Calculated properties

amorphous Nb61Ti39 oxide by r2SCAN+rVV10 (remark: a learned potential made the glass) -> gravimetric density 4.299 g/cm³, E 84.274 GPa, average cation CN 5.565, mean nearest-neighbour bond distance 1.941 Å, ΔE_form -2.997 eV per atom